cubic OSc<sub>6</sub>Sn<sub>2</sub> in No. 225; r²SCAN; conventional cell volume (36 atoms): 719.3 Å³; volume per atom: 19.98 Å³
tetragonal CdLa<sub>2</sub>O<sub>2</sub>Se<sub>2</sub> in No. 137; r²SCAN; unit cell volume: 311.9 Å³; number of atoms in the cell: 14
monoclinic GaPRu<sub>2</sub> in No. 4; PBEsol; unit cell volume (Z = 2): 108.7 Å³
rhombohedral Gd<sub>7</sub>O<sub>16</sub>OsSc<sub>8</sub> in No. 160; r²SCAN; conventional cell volume (hexagonal axes, Z = 3): 1615 Å³
CuCdZnTe3 in C2/m; r²SCAN+rVV10; volume of the conventional unit cell: 671.5 Å³; number of atoms in the cell: 24
tetragonal CrPt<sub>2</sub>W<sub>5</sub> in No. 115; SevenNet-0 (machine-learned potential); cell volume (Z = 1): 124.9 Å³
rhombohedral BiLi<sub>4</sub>SbTl<sub>2</sub> in No. 166; PBE; cell volume (hexagonal axes, Z = 3): 543.4 Å³
tetragonal Al<sub>7</sub>CdSr<sub>2</sub> in No. 115; SevenNet-0 (machine-learned potential); cell volume (10 atoms): 229.9 Å³
rhombohedral Ca<sub>2</sub>I<sub>6</sub>Pb in No. 166; optB86b-vdW; conventional cell volume (hexagonal axes, 27 atoms): 1097 Å³; volume per atom: 40.63 Å³
rhombohedral CuLaOS in No. 160; r²SCAN; cell volume (hexagonal axes, Z = 3): 271.6 Å³; volume per atom: 22.64 Å³
rhombohedral CuLiTe<sub>2</sub>Zn in No. 160; HSE06; unit cell volume (hexagonal axes): 373.4 Å³; number of formula units Z: 3; volume per atom: 24.89 Å³
monoclinic Al<sub>7</sub>CoCu<sub>6</sub> in No. 10; r²SCAN; conventional cell volume (Z = 1): 176.8 Å³
monoclinic CLu<sub>6</sub>N<sub>2</sub> in No. 12; PBEsol; volume of the unit cell (18 atoms): 334.5 Å³
tetragonal AgMgZr in No. 129; r²SCAN; unit-cell volume (Z = 2): 122.3 Å³
Ca2HgNBi in P4/mmm; PBEsol; unit cell volume (5 atoms): 108.6 Å³
trigonal SSe<sub>5</sub>W<sub>3</sub> in No. 156; r²SCAN+rVV10; unit cell volume: 182.5 Å³; number of formula units Z: 1
vacancy-ordered double perovskite caesium hafnium chloride; PBE; unit-cell volume: 1237 Å³; number of atoms in the cell: 36
rhombohedral chromium sesquiselenide in No. 148; PBE; unit cell volume (hexagonal axes): 614.1 Å³; number of formula units Z: 6
cubic IrNiW<sub>6</sub> in No. 200; SCAN; unit cell volume (8 atoms): 117.2 Å³
Na2MnSi2O6 in Fdd2; PBE+U; cell volume (Z = 8): 1219 Å³; volume per atom: 13.85 Å³
hexagonal Ge<sub>3</sub>Pd<sub>6</sub>Si<sub>3</sub>Zr in No. 187; r²SCAN; cell volume V (Z = 1): 205.1 Å³; volume per atom: 15.78 Å³
orthorhombic ordered Ta<sub>0.5</sub>Nb<sub>0.5</sub>N in No. 38; PBE; unit cell volume: 174.4 Å³; number of atoms in the cell: 16
trigonal ordered In<sub>0.25</sub>Ga<sub>0.75</sub>P<sub>0.75</sub>Sb<sub>0.25</sub> in No. 156; PBEsol; unit cell volume (8 atoms): 187.5 Å³
triclinic PS<sub>4</sub>Sr in No. 2; MACE-MPA-0 (machine-learned potential); volume of the unit cell: 318.4 Å³; number of formula units Z: 2
tetragonal InNiSc<sub>2</sub> in No. 123; PBEsol; cell volume V: 73.96 Å³; number of formula units Z: 1
hexagonal As<sub>2</sub>In<sub>2</sub>Sr in No. 194; HSE06; unit cell volume (Z = 2): 284.9 Å³
hexagonal As<sub>4</sub>Ba<sub>2</sub>La<sub>3</sub> in No. 193; r²SCAN; unit-cell volume (18 atoms): 570.6 Å³; volume per atom: 31.70 Å³
CaAg3Zn2 in P6/mmm; PET-OMat-S (machine-learned potential); unit cell volume: 121.2 Å³; number of formula units Z: 1
orthorhombic MoNb in No. 65; PBE; volume of the conventional unit cell: 67.32 Å³; number of atoms in the cell: 4; volume per atom: 16.83 Å³
ScNiP in F-43m; r²SCAN; conventional cell volume: 181.0 Å³; number of atoms in the cell: 12
orthorhombic CdInNa<sub>2</sub> in No. 51; r²SCAN; unit cell volume (8 atoms): 192.1 Å³; volume per atom: 24.01 Å³
monoclinic Cl<sub>4</sub>In<sub>2</sub>KTl in No. 10; r²SCAN; volume of the unit cell (8 atoms): 259.4 Å³